First-principles data

Task: estimate the r²SCAN+rVV10 result for Co2Cu3 (R-3m) (remark: other calculations of this phase find no net moment).
Answer: net magnetic moment 3.57 μB per formula unit

Task: estimate the r²SCAN+U result for LuCr₄Am₃O₁₂ (Pm).
Answer: total magnetization 0.00 μB per formula unit

Task: estimate the r2SCAN result for BaBi₂O₅ (Cmcm).
Answer: total magnetic moment 0.00 μB per formula unit

Q: What does r2SCAN give for Zn₃B₂VO₈ (Pmc2₁) (remark: another spin order may be lower)?
A: The total magnetization is 0.99 μB per formula unit.

Task: estimate the r2SCAN result for Mg₅CdSn₃ (P3m1).
Answer: magnetic moment 0.00 μB/formula unit

Task: estimate the r2SCAN result for K₂FeO₃ (Cmcm) (remark: the magnetic order is undecided).
Answer: total magnetic moment 0.00 μB/formula unit

Task: estimate the r2SCAN result for Nb₃N₄ (C2/m).
Answer: total magnetization 0.00 μB per formula unit

Q: What does r2SCAN give for Co5Cu (P-6m2) (remark: another spin order may be lower)?
A: The net magnetic moment per f.u. is 8.82 μB.

Task: estimate the PBE result for BaMoO₂F (P4/mmm).
Answer: magnetic moment 0.00 μB/formula unit

Task: estimate the r²SCAN+U+rVV10 result for MgNbOF₅·4H₂O (P2₁).
Answer: total magnetization 0.00 μB per formula unit

Task: estimate the PBEsol result for Mn₃SeO₈ (P2) (remark: not the ground state).
Answer: magnetic moment 8.97 μB/formula unit

Task: estimate the r²SCAN+rVV10 result for Th₂OsSi₃ (Imm2).
Answer: total magnetization 0.00 μB per formula unit